{"formula": "Sc2AuAl", "sg": "Amm2", "xc": "r²SCAN", "mean Bader charge (Sc) [e]": 1.51, "mean Bader charge (Au) [e]": -2.43, "mean Bader charge (Al) [e]": -0.59}
{"formula": "UNi2Ge2", "sg": "I4/mmm", "xc": "r²SCAN", "mean Bader charge (U) [e]": 1.59, "mean Bader charge (Ni) [e]": -0.37, "mean Bader charge (Ge) [e]": -0.43}
{"formula": "Hf2Nb3P2", "sg": "C2/m", "xc": "r²SCAN", "mean Bader charge (Hf) [e]": 1.26, "mean Bader charge (Nb) [e]": 0.35, "mean Bader charge (P) [e]": -1.78}
{"formula": "CaNi2As2", "sg": "I4/mmm", "xc": "r²SCAN", "mean Bader charge (Ca) [e]": 1.41, "mean Bader charge (Ni) [e]": -0.06, "mean Bader charge (As) [e]": -0.65}